Calculated properties

## Ti5Ru3 (P4/mmm, No. 123)
DFT (PBEsol) results
conventional cell volume (Z = 1): 116.7 Å³
volume per atom: 14.59 Å³

## Ga2TeS (P6_3mc, No. 186)
MACE-MPA-0+D3(BJ) (machine-learned potential) results
conventional cell volume: 207.3 Å³
number of formula units Z: 2

## CuGa2Te4 (P-42m, No. 111)
MACE-MPA-0 (machine-learned potential) results
conventional cell volume: 213.1 Å³
number of atoms in the cell: 7

## RuCrCN (P63mc)
r2SCAN+rVV10 results
conventional cell volume: 72.89 Å³
number of atoms in the cell: 8
volume per atom: 9.111 Å³